DFT results

Task: estimate the rVV10 result for PtVTe4 [P-3m1, No. 164] (remark: without LO-TO splitting).
Answer: maximum zone-center phonon frequency (no LO-TO splitting) 210 1/cm

Task: estimate the r²SCAN+U result for V4TiCoO12 [C2, No. 5].
Answer: shear modulus 34.7 GPa, Young's modulus E 86.2 GPa, Poisson ratio 0.24, ρ_calc 3.43 g cm⁻³, bulk modulus (K) 51.5 GPa and universal anisotropy index A^U 0.92

Q: What does r²SCAN+rVV10 give for La2Te2S [Cmc2_1, No. 36]?
A: The number of electrons in occupied 5d states per La atom is 1.8, the number of electrons in occupied 4f states per La atom is 0.2, the occupied La 4f band center relative to the valence band maximum is -1.18 eV, the number of electrons in occupied 5s states per Te atom is 1.7, the occupied Te 5s band center relative to the valence band maximum is -9.89 eV and the number of electrons in occupied 5p states per Te atom is 4.6.

Task: estimate the r²SCAN+rVV10 result for a neutral Cu vacancy in AgCuZnSiTe4 [I-4] (Cu-rich).
Answer: formation energy 0.1 eV

Q: What does r²SCAN give for SrNaAsO4 [Pnma, No. 62]?
A: The electron DOS effective mass is 0.48 mₑ, the effective density of states in the conduction band at 300 K is 8.4e+18 cm⁻³, the E_CB2 − E_CB1 is 1.00 eV, the effective mass (holes) is 7.2 mₑ, the hole DOS effective mass is 11 mₑ and the VB effective density of states at 300 K is 8.9e+20 cm⁻³.

Task: estimate the LDA result for C4H10N4O2 [P-1, No. 2].
Answer: calculated bandgap energy 4.5 eV

Q: What does HSE06 give for Y 3d5/2 core-level photoemission in CuYBaSe3 [Cmcm, No. 63]?
A: The VBM-referenced binding energy (BE) is 155.59 eV.

Q: What does r²SCAN with spin–orbit coupling give for p-type transport in GaSi3C3N [Pm, No. 6]?
A: The Seebeck coefficient S at T = 300 K and doping concentration 1e+18 cm⁻³ is 495 μV/K, the Seebeck coefficient S at T = 300 K and doping concentration 1e+19 cm⁻³ is 300 μV/K, the Seebeck coefficient S at T = 300 K and doping concentration 1e+20 cm⁻³ is 133 μV/K and the Seebeck coefficient S at T = 300 K and doping concentration 1e+21 cm⁻³ is 56 μV/K.